Formula  Symmetry  Theory  Highest long-lived on-site d-electron moment in the paramagnetic (PM) phase [μB]  Maximum equal-time d-shell moment [μB]  m*/m_band
Zr4NiPd3Bi4  No. 42  PBEsol+DMFT  0.066  1.033  1.033